At the DFT (PBEsol) level, rhombohedral Ba4ZrTaRu2O12 [No. 166] shows a cell volume V (hexagonal axes) of 839.1 Å³, a number of atoms in the cell of 60 and a volume per atom of 13.98 Å³.
According to MACE-MPA-0 (machine-learned potential), trigonal BAl2N3 [No. 156] has a cell volume V of 54.56 Å³ and a number of atoms in the cell of 6.
At the DFT (PBE) level, MoRu3 [P-6m2] shows a cell volume V (4 atoms) of 56.92 Å³.
According to r²SCANh, tetragonal BaSr2Hf2O7 [No. 139] has a cell volume V (24 atoms) of 358.3 Å³ and a volume per atom of 14.93 Å³.
At the GAM level, tetragonal Hf3SnO8 [No. 121] shows a cell volume V (Z = 2) of 280.5 Å³.
At the HISS level, monoclinic HfTiCN [No. 10] shows a cell volume V (8 atoms) of 86.03 Å³.
At the DFT (r2SCAN) level, Fe3Pt4In [Pmmm] shows a cell volume V of 118.7 Å³ and a number of atoms in the cell of 8.
At the EAM (force field) level, monoclinic TiAl5 [No. 12] shows a cell volume V (12 atoms) of 203.8 Å³.
At the rigid-ion Morse (force field) level, tetragonal Ba3Sc2O6 [No. 139] shows a cell volume V (Z = 2) of 372.2 Å³ and a volume per atom of 16.92 Å³.
At the DFT (r2SCAN) level, Ba2CoReO6 [Fm-3m] shows a cell volume V (Z = 4) of 524.8 Å³ and a volume per atom of 13.12 Å³.
At the PET-OMAD-S (machine-learned potential) level, rhombohedral HgGa4As4S [No. 160] shows a cell volume V (hexagonal axes) of 694.6 Å³ and a number of formula units Z of 3.
According to DFT (r2SCAN), chalcopyrite BeSiAs2 [No. 122] has a cell volume V of 302.9 Å³ and a number of formula units Z of 4.
At the r²SCAN+rVV10 level, triclinic C15H15N3O2S [No. 2] shows a cell volume V (72 atoms) of 685.4 Å³ and a volume per atom of 9.520 Å³.
At the r²SCAN+rVV10 level, rhodium shows a cell volume V of 54.32 Å³, a number of atoms in the cell of 4 and a volume per atom of 13.58 Å³.
According to DFT (PBE), tetragonal PbTiO2S [No. 123] has a cell volume V of 78.60 Å³, a number of atoms in the cell of 5 and a volume per atom of 15.72 Å³.
At the PET-MAD-S 1.6 (machine-learned potential) level, hexagonal ScNbC2 [No. 194] shows a cell volume V of 94.84 Å³ and a number of atoms in the cell of 8.